SrYAuSe3 [P21/m] by PET-OMat-S (machine-learned potential) -> unit-cell volume 317.3 Å³, number of formula units Z 2, volume per atom 26.44 Å³
rhombohedral GdV6Sn4 [R-3m] by r2SCAN -> unit-cell volume (hexagonal axes, Z = 3) 600.3 Å³
tetragonal scandium thiophosphate (ScPS4) [I-4] by LDA -> unit-cell volume (12 atoms) 246.5 Å³
triclinic lanthanum disilicate (La2Si2O7) [P-1] by r2SCAN -> unit-cell volume 154.1 Å³, number of atoms in the cell 11
SnMoO4 [P213] by r2SCAN+U+rVV10 -> unit-cell volume (24 atoms) 374.2 Å³
trigonal Sn4S3Se5 [P3m1] by PBE+D3(BJ) -> unit-cell volume 276.7 Å³, number of formula units Z 1, volume per atom 23.06 Å³
In3AsS2 [Immm] by r2SCAN -> unit-cell volume 270.0 Å³, number of formula units Z 2
orthorhombic FeRh4Si2 [Pnma] by r2SCAN -> unit-cell volume (28 atoms) 366.5 Å³, volume per atom 13.09 Å³
YCrO3 [Pnma] by r2SCAN+rVV10 -> unit-cell volume (Z = 4) 216.6 Å³
elpasolite Cs2NaLaCl6 [Fm-3m] by r2SCAN+rVV10 -> unit-cell volume 1294 Å³, number of atoms in the cell 40
tetragonal Pb3Zn3S2Se4 [P4mm] by PET-OMat-S (machine-learned potential) -> unit-cell volume 301.4 Å³, number of formula units Z 1, volume per atom 25.12 Å³
rhombohedral Nb4W [R-3m] by PET-OMat-S (machine-learned potential) -> unit-cell volume (hexagonal axes, 15 atoms) 266.8 Å³